First-principles data

Ag2AuVS4 (silver gold vanadium sulfide) (I-42m) by PBEsol+DMFT => largest local d moment surviving at long times in the paramagnet 0.091 Bohr magnetons, largest instantaneous d-electron local moment 1.772 Bohr magnetons, mass enhancement factor 1.097
In-Bi compound In6Bi (R-3), (10-10)-oriented surface, top layer In, then Bi by DFT (r2SCAN) => work function Φ 3.92 eV